First-principles data

At the DFT-LDA level, Ta2GaC MAX phase [P63/mmc] (+2.4% uniaxial strain along [1-100], other dimensions held) shows a density of states within about 0.2 eV of the Fermi level of 0.416 states/eV per atom.

According to HSE, CdCuGe₂P₄ [No. 82] has a density of states within about 0.2 eV of the Fermi level of 0.429 states/eV per atom.

At the AM05 level, Pt₄Cu₃Al [No. 139] ((001) in-plane biaxial strain of +2%) shows a density of states within about 0.2 eV of the Fermi level of 0.361 states/eV per atom.

According to r²SCAN, Sc4CoPt2Pd [R-3m] has a density of states within about 0.2 eV of the Fermi level of 0.571 states/eV per atom.

At the r2SCAN+SOC level, InCu₂Sn₄ [No. 166] ((11-20) in-plane biaxial strain of +2%) shows a density of states within about 0.2 eV of the Fermi level of 0.381 states/eV per atom, an energy relative to the unstrained cell of 4.439 meV/atom and a mean in-plane stress, positive in tension of 1.536 GPa.

At the GGA-PBEsol level, the (101) surface of SrNi2Ge2 [I4/mmm] (11.5 Å film) shows a density of states within about 0.2 eV of the Fermi level of 0.674 states/eV per atom.

At the r2SCAN-L level, NbMo7 [P4/mmm] (+1.2% shear strain between [100] and [001]) shows a density of states within about 0.2 eV of the Fermi level of 0.547 states/eV per atom.

At the DFT-LDA level, AsP [P-3m1] (at 6 GPa) shows a density of states within about 0.2 eV of the Fermi level of 0.186 states/eV per atom and a mean Fermi velocity of 8.999 10⁵ m/s.